We ran HSE06 hybrid DFT on Hf₂Ni₂InSb [I-42d, #122] and found that its calculated band gap is 0.45 eV.
We ran r2SCAN meta-GGA on Pt₂TiSi [Cmcm, #63] and found that its calculated band gap is 0.00 eV.
When MnFe₃Ga₂ [C2/c, #15] is calculated with r2SCAN meta-GGA, the calculated band gap is 0.00 eV.
When AlGa₄NP₄ [R3m, #160] is calculated with HSE06 hybrid DFT, the calculated band gap is 0.92 eV.
When zinc-blende HgSe (-1% isotropic strain within the (110) plane) is calculated with HSE06 hybrid DFT, the calculated band gap is 0.00 eV. As measured, unstrained HgSe (F-43m) has a band gap of 0.0 eV (zero-gap material).
We ran HSE06 hybrid DFT on La2NiRhO6 [P21/c] and found that its calculated band gap is 1.64 eV.
When CsPb₂Po(CO₃)F [R3m, #160] is calculated with HSEsol, the calculated band gap is 2.16 eV.
We ran r2SCAN+D3(BJ)-ATM on AuRhF4 [Cmmm] and found that its calculated band gap is 0.32 eV.